Simulation summary

We ran PBE on tetragonal barium calcium tungsten oxide (Ba<sub>2</sub>CaWO<sub>6</sub>) in I4/m, no. 87 and found that its cell volume V (Z = 2) is 303.7 Å³.
We ran r²SCAN on Ag5Al4 in I4/mmm and found that its cell volume V (Z = 2) is 295.2 Å³.
When CuTi3S6 in P-3m1 is calculated with r²SCAN, the cell volume V (Z = 1) is 181.4 Å³.
We ran LAK on tetragonal Pt<sub>5</sub>Zn in P4/mmm, no. 123 and found that its cell volume V is 93.99 Å³ and its number of formula units Z is 1.
When hexagonal TiCeGe₃ in P6₃/mmc is calculated with r²SCAN, the cell volume V is 199.5 Å³ and the number of atoms in the cell is 10.
When monoclinic C<sub>8</sub>F<sub>8</sub>N<sub>8</sub>S<sub>7</sub>SeSn<sub>8</sub> in Cm, no. 8 is calculated with r2SCAN+rVV10, the cell volume V is 1566 Å³ and the number of atoms in the cell is 80.
When rhombohedral AsGa<sub>5</sub>P<sub>3</sub>Sb in R3m, no. 160 is calculated with PET-MAD-S 1.6 (machine-learned potential), the cell volume V (hexagonal axes) is 669.8 Å³ and the number of atoms in the cell is 30.
We ran r²SCAN on MgTi4N5 in Immm and found that its cell volume V (20 atoms) is 190.2 Å³.
We ran r²SCAN on orthorhombic La<sub>3</sub>Pb<sub>4</sub> in Immm, no. 71 and found that its cell volume V (14 atoms) is 479.0 Å³.
We ran PBEsol on trigonal O<sub>9</sub>Sr<sub>3</sub>Ta<sub>2</sub>Ti in P-3m1, no. 164 and found that its cell volume V is 189.1 Å³, its number of formula units Z is 1 and its volume per atom is 12.61 Å³.
We ran r²SCAN on Na5La6O6Br13 in Cmm2 and found that its cell volume V is 1492 Å³, its number of formula units Z is 2 and its volume per atom is 24.87 Å³.
When trigonal SSnTe<sub>7</sub>Zr<sub>3</sub> in P3m1, no. 156 is calculated with rVV10, the cell volume V is 373.1 Å³ and the number of atoms in the cell is 12.
When monoclinic BiO<sub>4</sub>Y in C2/c, no. 15 is calculated with r2SCAN+rVV10, the cell volume V (24 atoms) is 313.2 Å³.
We ran r²SCAN on monoclinic AsBi<sub>3</sub>Se<sub>4</sub>Zr<sub>4</sub> in Cm, no. 8 and found that its cell volume V is 573.7 Å³ and its number of atoms in the cell is 24.
When trigonal MgN<sub>4</sub>W<sub>2</sub>Zn in P-3m1, no. 164 is calculated with r²SCAN, the cell volume V (8 atoms) is 78.00 Å³.
When tetragonal Ag<sub>2</sub>AlGaS<sub>4</sub> in I-4, no. 82 is calculated with PBEsol, the cell volume V is 332.7 Å³ and the number of formula units Z is 2.
We ran rVV10 on monoclinic NiP2 in C2/c and found that its cell volume V (Z = 4) is 184.4 Å³.
When Sr2NiRhO6 in C2/m is calculated with r2SCAN+U, the cell volume V (Z = 2) is 253.6 Å³.
When Ga2SnGeSe2 in R3m is calculated with r2SCAN+rVV10, the cell volume V (hexagonal axes) is 470.3 Å³ and the number of formula units Z is 3.
When orthorhombic HfPtSi in Pnma, no. 62 is calculated with LDA, the cell volume V is 185.7 Å³ and the number of formula units Z is 4.
When tetragonal Al<sub>2</sub>BaSi<sub>2</sub> in I4/mmm, no. 139 is calculated with SOGGA, the cell volume V (10 atoms) is 207.0 Å³.
When tetragonal Au<sub>8</sub>Ti in I4/mmm, no. 139 is calculated with r²SCAN, the cell volume V (18 atoms) is 313.4 Å³.
We ran r²SCAN on rhombohedral BCr<sub>2</sub>O<sub>6</sub>Sb in R3, no. 146 and found that its cell volume V (hexagonal axes, Z = 3) is 372.0 Å³ and its volume per atom is 12.40 Å³.
When hexagonal hafnium(III) nitride (HfN) in P6<sub>3</sub>/mmc, no. 194 is calculated with r²SCAN, the cell volume V is 93.04 Å³ and the number of atoms in the cell is 8.